Simulation summary

La2Pd4Al5 (Fmmm, No. 69); r²SCAN; orbital-resolved DOS at E_F for La 5d (eV⁻¹ per La atom) 0.56; orbital-resolved DOS at E_F for La 4f (eV⁻¹ per La atom) 0.064; orbital-resolved DOS at E_F for Pd 4d (eV⁻¹ per Pd atom) 0.14; orbital-resolved DOS at E_F for Al 3p (eV⁻¹ per Al atom) 0.35